DFT results

With GGA-PBEsol, we obtain for trigonal Al3As2Sb (P3m1, No. 156) a unit cell volume of 149.8 Å³, a number of formula units Z of 1 and a volume per atom of 24.97 Å³. With GGA-PBEsol, we obtain for ZrIn2Ga (P4/mmm) a unit cell volume (Z = 1) of 80.63 Å³. Calculations on C14 Cr2Ti (P6_3/mmc, No. 194) with PET-OMat-S (machine-learned potential) yield a unit cell volume of 160.7 Å³ and a number of atoms in the cell of 12. With r²SCAN, we obtain for hexagonal Zn3PdIrNa (P-6m2, No. 187) a unit cell volume (Z = 1) of 101.4 Å³ and a volume per atom of 16.90 Å³. With CHGNet 0.3.0 (machine-learned potential), we obtain for rhombohedral NiCoSi4 (R-3m, No. 166) a unit cell volume (hexagonal axes, Z = 6) of 468.1 Å³. Calculations on monoclinic Zn3Mg3GeO8 (C2/m, No. 12) with SevenNet-l3i5 (machine-learned potential) yield a unit cell volume (30 atoms) of 315.7 Å³. Calculations on orthorhombic PdTaHfSb3 (I2_12_12_1, No. 24) with vdW-DF2 yield a unit cell volume of 567.3 Å³, a number of formula units Z of 4 and a volume per atom of 23.64 Å³. Calculations on orthorhombic potassium trithiostannate (Pnma, No. 62) with r²SCAN yield a unit cell volume of 690.5 Å³ and a number of formula units Z of 4. Calculations on monoclinic C2H12FN6O3P (Cm, No. 8) with r²SCAN+rVV10 yield a unit cell volume of 944.0 Å³, a number of formula units Z of 4 and a volume per atom of 9.440 Å³. With DFT-LDA, we obtain for orthorhombic Al4CoNiIr2 (Cmmm, No. 65) a unit cell volume of 194.9 Å³ and a number of atoms in the cell of 16. Calculations on trigonal manganese ditelluride (P-3m1, No. 164) with r²SCAN yield a unit cell volume of 81.93 Å³ and a number of atoms in the cell of 3. With MS0, we obtain for orthorhombic CuLaTe2 (Pmma, No. 51) a unit cell volume of 264.8 Å³ and a number of atoms in the cell of 8.